{"compound": "cubic LiPtSn", "space_group": "F-43m", "method": "HSE12s", "cell volume V (Z = 4) [Å³]": 232.5}
{"compound": "tetragonal KSrCu2Te4", "space_group": "I4mm", "method": "r2SCAN+rVV10", "cell volume V (16 atoms) [Å³]": 440.3}
{"compound": "cubic TiTaMnIr", "space_group": "F-43m", "method": "DFT-PBEsol", "cell volume V (Z = 4) [Å³]": 229.7, "volume per atom [Å³]": 14.36}
{"compound": "monoclinic TiNi2Al5", "space_group": "P2/m", "method": "MACE-MPA-0 (machine-learned potential)", "cell volume V (Z = 1) [Å³]": 113.2}
{"compound": "orthorhombic SnSi3", "space_group": "Pmma", "method": "DFT-PBE", "cell volume V (8 atoms) [Å³]": 190.1}
{"compound": "tetragonal Ba3Nb2O7", "space_group": "I4/mmm", "method": "DFT-r2SCAN", "cell volume V [Å³]": 362.9, "number of atoms in the cell": 24}
{"compound": "rhombohedral Ca2NH (dicalcium nitride hydride)", "space_group": "R-3m", "method": "DFT (LDA)", "cell volume V (hexagonal axes, Z = 3) [Å³]": 180.0, "volume per atom [Å³]": 15.00}
{"compound": "hexagonal Y3Pt2AuIn3", "space_group": "P-62m", "method": "DFT-r2SCAN", "cell volume V (Z = 1) [Å³]": 197.7}